Computed values

Within r2SCAN, half-Heusler SnNiHf is found to have a formation enthalpy of -0.69 eV atom⁻¹.

Within r2SCAN, FeCo (R-3m, #166) (remark: doubtful: it includes the strain energy of another functional's geometry) is found to have a formation enthalpy of 0.19 eV atom⁻¹.

Within PBEsol, tetragonal PtS (under uniaxial strain of -1.5% in the [001] direction) is found to have a lattice parameter a of 3.497 Å, a c of 5.975 Å, a mass per unit volume of 10.32 g/cc, a mean distance to the closest neighbouring atom of 2.300 Å, a smallest first-neighbour distance of platinum of 2.300 Å and a longest Pt bond length in the first coordination shell of 2.300 Å. Measurements on unstrained PtS (P42/mmc) find a density of 10.04 g/cm³ (298 K). Measurements on unstrained PtS (tetragonal, P42/mmc) find a = 3.477 Å.

Within r2SCAN, HfZr2MoAl3 (P-6m2) is found to have a formation enthalpy of -0.31 eV atom⁻¹.

Within r2SCAN, IrSr2H5 (P4/nmm, #129) is found to have a mass per unit volume of 5.57 g/cc, a decomposition energy ΔEd (compound minus competing phases) of -46 meV per atom and a cohesive energy Ec of 3.50 eV atom⁻¹. Measurements on IrSr2H5 (fluorite-type metal lattice, Fm-3m) find a density of 5.46 g/cm³.

Within PET-OMat-S (machine-learned potential), ZrCe3O8 (C2/m, #12) ((100) biaxial strain, ε = +0.75%) is found to have an elastic strain energy of 0.944 meV per atom and an average in-plane stress (tensile positive) of 1.561 GPa.

Within r2SCAN, CeYPt4 (F-43m) is found to have an atomic volume of 19.1 Å³ per atom.

triclinic CaGe2O5 was studied in r2SCAN, where its mass per unit volume equals 4.85 g/cc, its decomposition energy ΔEd (compound minus competing phases) equals -11 meV per atom and its cohesive energy Ec equals 5.29 eV atom⁻¹. In experiments on CaGe2O5 (phase not stated), the density is 4.86 g/cm³.